DFT results

According to r2SCAN, AgSF (P-1) (remark: metallic, and in good metals electrons carry most of the heat) has a Pugh's ductility index (B/G) of 4.97, a v$_{l}$ of 3.43 km s⁻¹, a shear sound velocity of 1.37 km s⁻¹, a Debye-averaged speed of sound of 1.55 km s⁻¹, a Debye temperature θ$_{D}$ of 179 K and a minimum lattice contribution to the thermal conductivity of 0.52 W/(m·K).
According to r2SCAN+rVV10, Sr$_{2}$NAt (R$\bar{3}$m) has a calculated band gap of 2.01 eV.
According to r2SCAN, Ca$_{2}$NiRh$_{3}$Sb$_{4}$ (P$\bar{4}$m2) has a (ρλ)_max (worst transport axis) of 36.6 ×10⁻¹⁶ Ω m².
According to LDA, Hf$_{3}$Al$_{5}$ (Pmmm) (using the Hf$_{3}$Ga$_{5}$ cell parameters) has a mean density of states in a window of roughly ±0.2 eV centred on E$_{F}$ of 0.492 states/eV per atom.